| crystal | symmetry | system | functional | remark | result |
|---|---|---|---|---|---|
| CuPt-ordered GaAlAs2 | R3m, no. 160 | - | r2SCAN | - | largest longitudinal piezoelectric stress coefficient 0.18 C/m²; largest longitudinal piezoelectric strain coefficient 1.5 pC/N; largest longitudinal piezoelectric voltage coefficient 14.6 mV m/N; largest piezoelectric shear coefficient 2.7 pC/N; hydrostatic piezoelectric coefficient 0.0 pC/N; largest coupling of a longitudinal thickness vibration 0.2 % |
| tetragonal Nb2Mo3 | I4/mmm, no. 139 | - | HSE06 | - | formation energy -0.1 eV per atom |
| rhombohedral Cs2NaIrF6 | R-3m, no. 166 | - | r2SCAN shifted to the HSE06 gap + SOC | - | onset of direct absorption at 1 per μm 5.27 eV; calculated onset above band gap 0.84 eV; onset of direct absorption at 10 per μm 8.75 eV; direct absorption at 589 nm 0.00 per μm; efficiency of an ideal solar cell 0.5 μm thick by direct absorption 0.0 % |
| orthorhombic SrCu4S3 | Cmcm, no. 63 | - | r2SCAN + SOC | - | valence spin splitting 0.00 meV; valence spin splitting coefficient α 0.00 eV Å; conduction spin splitting 0.00 meV; conduction spin splitting coefficient α 0.00 eV Å |
| YAuTe2 | Amm2 | electrons | HSE06 + SOC | - | Seebeck coefficient at 300 K (doping 1e+18 per cm³) -1 μV/K; Seebeck coefficient at 300 K (doping 1e+19 per cm³) -1 μV/K; Seebeck coefficient at 300 K (doping 1e+20 per cm³) -1 μV/K; Seebeck coefficient at 300 K (doping 1e+21 per cm³) 0 μV/K |
| K2Cd(SeO3)2 | R-3m | holes | HSE06 + SOC | The holes are so heavy that they may hop rather than move in bands, which the calculation assumes | Seebeck coefficient at 900 K (doping 1e+18 per cm³) 838 μV/K; Seebeck coefficient at 900 K (doping 1e+19 per cm³) 640 μV/K; Seebeck coefficient at 900 K (doping 1e+20 per cm³) 441 μV/K; Seebeck coefficient at 900 K (doping 1e+21 per cm³) 240 μV/K |
| monoclinic CHKN4O | P21/c, no. 14 | - | r2SCAN+rVV10 | - | elastic constant (C46) 8.3 GPa |
| tetragonal Rb4TeSe | P4/mmm, no. 123 | - | HSE06 | - | calculated smallest direct gap 2.618 eV |
| monoclinic Cu2NiO4 | C2/c, no. 15 | - | r2SCAN+U | without LO-TO splitting | highest zone-center phonon frequency 695 cm⁻¹ |
| CaPd2GeSi | P4/nmm | - | HISS | - | volume 18 Å³ per atom |
| orthorhombic Ca2In6Ga | Cmmm, no. 65 | - | r2SCAN | - | interband ε2 (0.5 eV) 86; interband ε2 (0.75 eV) 65; interband ε2 (1 eV) 49; interband ε2 (1.25 eV) 46; interband ε2 (1.5 eV) 39; interband ε2 (2 eV) 22 |
| monoclinic TaVSe4 | C2/m, no. 12 | - | r2SCAN+rVV10 | - | elastic constant (C46) -16.7 GPa |